Q: What does DFT-PBEsol give for NbMoPtAl5 (Pmm2)?
A: The volume of the conventional unit cell (8 atoms) is 121.3 Å³.

Q: What does DFT-PBEsol give for gold manganese selenide (Au₄MnSe₄) (I4̄2m)?
A: The volume of the conventional unit cell is 412.3 Å³ and the number of atoms in the cell is 18.

Task: estimate the r2SCAN+rVV10 result for gallium protactinium bromide (Ga₂PaBr₆) (R3̄).
Answer: unit cell volume (hexagonal axes, 27 atoms) 924.8 Å³

Task: estimate the DFT-PBEsol result for SrCa₇Ni₄ intermetallic (P1).
Answer: volume of the unit cell 341.3 Å³, number of formula units Z 1 and volume per atom 28.44 Å³

Q: What does DFT-PBEsol give for La2FeMo3C4 (C222)?
A: The unit-cell volume (Z = 2) is 288.0 Å³ and the volume per atom is 14.40 Å³.

Q: What does DFT-r2SCAN give for Cu2MnSe4 (Imma)?
A: The cell volume (Z = 4) is 552.7 Å³.

Q: What does rigid-ion Morse (force field) give for MgAl₂GeO₆ (R3)?
A: The unit cell volume (hexagonal axes, 30 atoms) is 272.6 Å³.

Task: estimate the PBE0 result for Gd(NO₃)(OH)₂ (P2₁).
Answer: cell volume 185.9 Å³ and number of formula units Z 2

Q: What does PET-OMat-S (machine-learned potential) give for In2GaAl3N6 (Cm)?
A: The cell volume (24 atoms) is 299.1 Å³.

Task: estimate the PET-OMAD-S (machine-learned potential) result for Sr4Au4In3Ag (P1).
Answer: cell volume V 305.5 Å³ and number of formula units Z 1

Task: estimate the mBEEF result for francium thallium iodide (FrTlI₂) (R3̄m).
Answer: cell volume V (hexagonal axes, 12 atoms) 653.7 Å³

Q: What does HISS give for Ir2AlGaO8 (Imm2)?
A: The cell volume (24 atoms) is 234.6 Å³.

Q: What does r2SCAN+U give for lutetium nickel hafnium oxide (Lu₂NiHfO₆) (P2₁/c)?
A: The cell volume V (Z = 2) is 234.0 Å³ and the volume per atom is 11.70 Å³.

Task: estimate the DFT-r2SCAN result for Ni5Cu4 (I4/mmm).
Answer: unit-cell volume (Z = 2) 195.5 Å³

Task: estimate the DFT-r2SCAN result for Sr₂PdSn₆ intermetallic (P3̄m1).
Answer: volume of the unit cell 242.8 Å³ and number of atoms in the cell 9

Q: What does DFT-PBEsol give for ZrNiCu intermetallic (I4mm)?
A: The unit cell volume is 86.80 Å³ and the number of atoms in the cell is 6.

Task: estimate the DFT-PBE result for aluminum tantalum niobium oxide (Al₂TaNbO₈) (Cm).
Answer: conventional cell volume (24 atoms) 290.0 Å³

Q: What does DFT-PBE give for IrPdSi2 (P4/mmm)?
A: The unit cell volume (4 atoms) is 55.67 Å³.

Task: estimate the DFT-r2SCAN result for Na₄SiO₄ (P4₂/nmc).
Answer: unit-cell volume 217.1 Å³, number of atoms in the cell 18 and volume per atom 12.06 Å³

Q: What does DFT-r2SCAN give for scandium niobium silicide (ScNbSi) (P4/nmm)?
A: The cell volume is 111.8 Å³, the number of formula units Z is 2 and the volume per atom is 18.63 Å³.

Task: estimate the DFT-r2SCAN result for InGa₃As₂Sb₂ (Fmm2).
Answer: unit-cell volume 869.1 Å³ and number of atoms in the cell 32

Task: estimate the DFT-r2SCAN result for gold thallium selenide (AuTlSe₂) (I4̄m2).
Answer: volume of the unit cell 207.2 Å³ and number of formula units Z 2

Task: estimate the DFT-PBE result for scandium phosphide (Sc₃P) (Pnma).
Answer: cell volume V 329.4 Å³ and number of atoms in the cell 16

Q: What does r2SCAN+rVV10 give for bismuth tin telluride (Bi₄SnTe₇) (P3̄m1)?
A: The cell volume is 413.3 Å³ and the number of formula units Z is 1.